{"formula": "Ga2Co6Mn3Si", "sg": "P-3m1, No. 164", "xc": "DFT (PBEsol)", "remark": "another spin order may be lower", "total spin moment [μB per formula unit]": 13.03}
{"formula": "Fe2Ru2V3", "sg": "R-3m, No. 166", "xc": "DFT (PBEsol)", "net moment per formula unit [μB]": 1.92}
{"formula": "Al2Ga2Eu", "sg": "I4/mmm, No. 139", "xc": "PBEsol+SOC", "total spin moment per formula unit [μB]": 6.92}
{"formula": "Tl2MnTi4", "sg": "I4/mcm, No. 140", "xc": "DFT (PBE)", "net moment [μB/formula unit]": 0.00}
{"formula": "LiSr2Mg3", "sg": "P63/mmc", "xc": "DFT (r2SCAN)", "magnetic moment per formula unit [μB]": 0.00}
{"formula": "Ca4B6O13", "sg": "I-43m, No. 217", "xc": "hybrid DFT (HSE06)", "net magnetic moment [μB per formula unit]": 0.00}
{"formula": "YbHCl", "sg": "P4/nmm, No. 129", "xc": "DFT (r2SCAN)", "total spin moment [μB per formula unit]": 0.00}
{"formula": "Pb2ZrRuO6", "sg": "P4/mmm", "xc": "DFT (PBE)", "remark": "another spin order may be lower", "total magnetic moment [μB/formula unit]": 1.72}
{"formula": "GaMgGdO4", "sg": "Pnma, No. 62", "xc": "DFT (r2SCAN)", "remark": "the magnetic order is undecided", "net moment [μB/formula unit]": 0.00}
{"formula": "AlGa2ScO6", "sg": "Pna21, No. 33", "xc": "DFT (r2SCAN)", "magnetic moment per formula unit [μB]": 0.00}
{"formula": "In2CaTe4", "sg": "Cccm, No. 66", "xc": "r2SCAN+rVV10", "total spin moment [μB/formula unit]": 0.00}
{"formula": "TaTi4Te4", "sg": "I4/m, No. 87", "xc": "DFT (r2SCAN)", "net moment [μB/formula unit]": 0.00}